Computed values

At the GGA-PBEsol level, monoclinic AlGa₃P₂NAs [Pm, monoclinic] shows a unit cell volume (Z = 1) of 146.2 Å³.
According to GGA-PBE, cubic Cd [Fm3̄m, cubic] has a volume of the unit cell (4 atoms) of 91.86 Å³.
At the r²SCAN level, monoclinic Pb₃TeSeI₂ [Cm, monoclinic] shows a conventional cell volume of 543.7 Å³ and a number of atoms in the cell of 14.
At the GGA-PBEsol level, Sn5Ge3C4 [P3m1] shows a unit cell volume of 225.9 Å³ and a number of formula units Z of 1.
At the MACE-MPA-0 (machine-learned potential) level, tetragonal ZnCuY₂As₂O₂ [P4̄m2, tetragonal] shows a cell volume V (Z = 1) of 133.8 Å³.
At the HSE level, tetragonal Bi₂Sr₄O [I4mm, tetragonal] shows a unit cell volume (14 atoms) of 444.4 Å³ and a volume per atom of 31.74 Å³.
At the PET-OMAD-S (machine-learned potential) level, tetragonal In₄CsSe₃ [P4/mmm, tetragonal] shows a cell volume V of 264.7 Å³, a number of formula units Z of 1 and a volume per atom of 33.09 Å³.
According to GGA-PBEsol, NaSbS [P21/m] has a unit cell volume of 169.2 Å³ and a number of atoms in the cell of 6.
At the PBEsol+D3 level, wurtzite AlP [P6₃mc, hexagonal] shows a unit-cell volume (4 atoms) of 81.87 Å³ and a volume per atom of 20.47 Å³.
At the r²SCAN+rVV10 level, tetragonal AuNa₅Cl₄ [I4/mmm, tetragonal] shows a cell volume V (Z = 2) of 450.2 Å³.
According to r²SCAN, cubic BiAu₄Ba [F4̄3m, cubic] has a unit cell volume (24 atoms) of 554.4 Å³.
At the DFT-LDA level, rhombohedral BiSbTe₃ [R3̄m, rhombohedral] shows a volume of the unit cell (hexagonal axes) of 968.1 Å³, a number of formula units Z of 6 and a volume per atom of 32.27 Å³.